Calculated properties

Calculations on Na2MgMoO4 (space group Pmn21) with r²SCAN yield a unit cell volume (16 atoms) of 204.0 Å³ and a volume per atom of 12.75 Å³.

Calculations on NbW (space group No. 65) with LAK yield a unit cell volume of 69.78 Å³ and a number of atoms in the cell of 4.

Calculations on NaSnI<sub>3</sub> (space group No. 36) with rVV10 yield a unit cell volume of 784.7 Å³ and a number of atoms in the cell of 20.

With PET-OMat-S (machine-learned potential), we obtain for zinc-blende AlSb a unit cell volume (Z = 4) of 241.8 Å³ and a volume per atom of 30.23 Å³.

With PET-OMAD-S (machine-learned potential), we obtain for double perovskite Sr2AlTaO6 (space group Fm-3m) a unit cell volume of 469.3 Å³ and a number of atoms in the cell of 40.

Calculations on Fe<sub>4</sub>S<sub>3</sub> (space group No. 129) with r²SCAN+rVV10 yield a unit cell volume of 486.9 Å³ and a number of atoms in the cell of 28.

Calculations on MgTiCuZn (space group F-43m) with SevenNet-l3i5 (machine-learned potential) yield a unit cell volume (16 atoms) of 248.2 Å³.

Calculations on YOI (space group P4/nmm) with LDA yield a unit cell volume (6 atoms) of 133.5 Å³ and a volume per atom of 22.26 Å³.

Calculations on Sr<sub>2</sub>HfZrO<sub>6</sub> (space group No. 83) with PBE yield a unit cell volume of 141.0 Å³ and a number of formula units Z of 1.

With r²SCAN, we obtain for millerite (NiS) a unit cell volume (hexagonal axes) of 244.4 Å³ and a number of formula units Z of 9.

With BEEF-vdW, we obtain for Mg3Pd4Zn2 (space group P-3m1) a unit cell volume (Z = 1) of 144.9 Å³ and a volume per atom of 16.10 Å³.

With r²SCAN+U, we obtain for NiSeO<sub>3</sub> (space group No. 62) a unit cell volume (Z = 4) of 220.6 Å³.

With r²SCAN+rVV10, we obtain for Y<sub>2</sub>MnBBi (space group No. 3) a unit cell volume of 861.2 Å³ and a number of atoms in the cell of 40.

Calculations on stishovite (SiO<sub>2</sub>) with CHGNet 0.3.0 (machine-learned potential) yield a unit cell volume (6 atoms) of 48.23 Å³.

Calculations on L12 FePt3 (space group Pm-3m) with PBEsol yield a unit cell volume of 57.35 Å³, a number of formula units Z of 1 and a volume per atom of 14.34 Å³.

Calculations on CsLiO (space group No. 64) with r²SCAN+rVV10 yield a unit cell volume (24 atoms) of 463.9 Å³.